First-principles data

crystal; space group; case; method; remark; result
Ta2LaKO6; Fm-3m; Sr incorporated on the K sublattice (Sr_{K}), 1 in every 4 substituted; r²SCAN+rVV10+SOC; -; average DOS within approximately ±0.4 eV of the Fermi level 0.289 states/eV per atom
HgLiBr3; Cmc21; -; r²SCAN+rVV10; -; η_Q(Li) 0.82
Dy2OSeF2; P63/m; -; r2SCAN meta-GGA; 4f levels left out; "E above hull 0.0 meV per atom; density ρ 8.02 g/cm³"
KIn2As2; R-3m; start: r²SCAN; G0W0@r²SCAN; -; "G0W0 electron lifetime at 2 eV 9.4 fs; G₀W₀ IMFP for 2 eV electrons 5.0 nm; τ_h at 2 eV (G₀W₀) 1.9 fs; hole IMFP at 2 eV (G0W0) 0.8 nm; G₀W₀ IMFP for 5 eV electrons 1.1 nm"
MoN; P63/mmc; -; r2SCAN meta-GGA; -; "volume-specific absorption cross-section σ_abs/V of a small sphere in H₂O (400–700 nm) 20 μm²/μm³; volume-specific absorption cross-section σ_abs/V of a small sphere in H₂O (700–1350 nm) 2.8 μm²/μm³"
LiSmTe2; R-3m; -; HSE06 hybrid DFT; -; largest atomic spin magnetic moment 5.020 μB
In4IrSr; Pmma; (100) face, top layer half a layer of In, then In and SrIrIn; r2SCAN meta-GGA; -; tensile surface stress τ averaged over in-plane directions -0.1 N/m
In2Ag8Mg; C2/m; (001) face, d_slab = 12.6 Å; r2SCAN meta-GGA; doubtful; average DOS within approximately ±0.2 eV of the Fermi level 0.311 states/eV per atom
Sc3Np(BO3)4; R3; -; r²SCAN+U; -; "average Sc Bader charge 2.18 e; average Np Bader charge 2.27 e; average B Bader charge 2.42 e; average O Bader charge -1.54 e"
sodium hexabromoplatinate (Na2PtBr6); R-3; -; HSE06 hybrid DFT; -; calculated E_gap 2.61 eV
Mo2Rb3Cl9; P63/mmc; -; r²SCAN with spin–orbit coupling; -; "μ_orb of Mo (spins ∥ c) -0.053 μB; μ_orb of Mo (spins ∥ [120]) -0.049 μB"
dinickel germanide (Ni2Ge); Pmmn; -; r2SCAN meta-GGA; -; volume per atom 11.7 A^3/atom
RbNpSe2; R-3m; -; r²SCAN+rVV10; -; centroid of the occupied Se 4p PDOS (E_VBM = 0) -2.90 eV
glassy zinc tin gallium indium oxide (Zn0.46Sn0.26Ga0.17In0.11O1.4); -; -; r²SCAN with HSE06's shift; a learned potential made the glass; n (λ = 633 nm) 2.040
N-niobium(V) oxide; -; O vacancy (V_{O}) diffusion, ion charge: -2, path: the easiest; r²SCAN on a learned potential's paths; -; migration energy 0.59 eV
Ga3Ir2Sr; Cmcm; -; r2SCAN meta-GGA; -; "Sr 4d projected DOS at the Fermi level (states/eV per Sr atom) 0.36; Ir 5d projected DOS at the Fermi level (states/eV per Ir atom) 0.41; Ga 4s projected DOS at the Fermi level (states/eV per Ga atom) 0.028; Ga 4p projected DOS at the Fermi level (states/eV per Ga atom) 0.23"